Simulation summary

According to DFT (r2SCAN), Cd3SnSe4 in I-42m has a conventional cell volume of 496.5 Å³ and a number of atoms in the cell of 16.